Calculated properties

CaSnTe<sub>2</sub> [P4/mmm] was studied in SevenNet-l3i5 (machine-learned potential), where its bulk modulus K equals 33 GPa.

Ti<sub>4</sub>VN<sub>5</sub> [C2/m] was studied in r²SCAN, where its bulk modulus K equals 285 GPa.

La<sub>2</sub>Mg<sub>3</sub>Al [R-3m] was studied in r²SCAN, where its bulk modulus K equals 44 GPa.

rocksalt scandium monosulfide was studied in r²SCAN, where its bulk modulus K equals 107 GPa.

Na7VO6 [Pna21] was studied in r²SCAN, where its bulk modulus K equals 47 GPa.

CaMgZn<sub>4</sub>N<sub>4</sub> [P-3m1] was studied in r²SCAN, where its bulk modulus K equals 141 GPa.

CsKSe [P4/nmm] was studied in GGA-PBEsol, where its bulk modulus K equals 16 GPa.

YS<sub>2</sub> (yttrium disulfide) [P2<sub>1</sub>/c] was studied in r²SCAN, where its bulk modulus K equals 85 GPa.

Ta4Zn3 [P6/mmm] was studied in r²SCAN, where its bulk modulus K equals 188 GPa.

Ba<sub>2</sub>RhPtGa<sub>6</sub> [R-3m] was studied in r²SCAN, where its bulk modulus K equals 78 GPa.

As measured, FeF2 (P42/mnm) has a bulk modulus of 99.6 GPa (rutile, isothermal, converted from adiabatic, ultrasonic). Within r2SCAN+U, rutile FeF2 [P42/mnm] is found to have a bulk modulus K of 108 GPa.

Li<sub>2</sub>NiSn [F-43m] was studied in r2SCAN+rVV10, where its bulk modulus K equals 72 GPa.

TiTaZn<sub>2</sub> [P4/mmm] was studied in r²SCAN, where its bulk modulus K equals 142 GPa.

Al4NPAs2 [P-42m] was studied in GFN1-xTB (tight binding), where its bulk modulus K equals 72 GPa.

Ca2TiO4 [Pnma] was studied in r²SCAN, where its bulk modulus K equals 91 GPa.

Within r²SCAN, AlSnF<sub>5</sub> [C2/m] is found to have a bulk modulus K of 24 GPa.